Task: estimate the WC result for SrAgGe3 in Fmm2.
Answer: unit cell volume 430.9 Å³ and number of atoms in the cell 20

Q: What does MACE-MPA-0 (machine-learned potential) give for Ni4PdCuSn2 in R-3m?
A: The unit cell volume (hexagonal axes) is 329.8 Å³ and the number of atoms in the cell is 24.

Q: What does r2SCAN give for Y3Pd8Si8 in P4/mmm?
A: The unit cell volume (19 atoms) is 334.6 Å³.

Q: What does HSE06 give for tetragonal RhAg$_{4}$ in I4/m?
A: The unit cell volume is 167.1 Å³ and the number of atoms in the cell is 10.

Q: What does r2SCAN give for orthorhombic AgCu$_{2}$PtO$_{4}$ in Pnnm?
A: The unit cell volume is 195.5 Å³ and the number of formula units Z is 2.

Q: What does HSE06+D3 give for orthorhombic NaZnP in Pnma?
A: The unit cell volume (Z = 4) is 199.9 Å³.

Task: estimate the PBE result for face-centered cubic palladium.
Answer: unit cell volume (4 atoms) 61.23 Å³ and volume per atom 15.31 Å³

Task: estimate the PBE result for RuO2 in P42/mnm.
Answer: unit cell volume 64.47 Å³ and number of atoms in the cell 6

Q: What does r2SCAN+rVV10 give for tetragonal SrFeZnP in P4/nmm?
A: The unit cell volume is 163.4 Å³, the number of atoms in the cell is 8 and the volume per atom is 20.43 Å³.

Q: What does SOGGA11 give for orthorhombic Mo$_{2}$Pb$_{3}$Sb in Fmm2?
A: The unit cell volume is 537.7 Å³, the number of atoms in the cell is 24 and the volume per atom is 22.41 Å³.

Q: What does HSE06 give for Tl2TaSBr5 in I4mm?
A: The unit cell volume is 579.7 Å³ and the number of atoms in the cell is 18.

Q: What does PET-OMAD-S (machine-learned potential) give for LiIn2SbTe2 in I-4m2?
A: The unit cell volume is 397.4 Å³ and the number of atoms in the cell is 12.

Q: What does GFN1-xTB (tight binding) give for rhombohedral InGa$_{4}$N$_{5}$ in R3m?
A: The unit cell volume (hexagonal axes) is 409.9 Å³, the number of formula units Z is 3 and the volume per atom is 13.66 Å³.

Q: What does r2SCAN+rVV10 give for hexagonal Ni$_{8}$In$_{3}$GaTaTe$_{8}$ in P6$_{3}$/mmc?
A: The unit cell volume is 842.9 Å³ and the number of formula units Z is 2.

Q: What does GFN1-xTB (tight binding) give for TaW3S4Se4 in P3m1?
A: The unit cell volume (Z = 1) is 212.8 Å³.

Q: What does MACE-MPA-0 (machine-learned potential) give for Fe4CoSi in P4/mmm?
A: The unit cell volume (6 atoms) is 68.45 Å³ and the volume per atom is 11.41 Å³.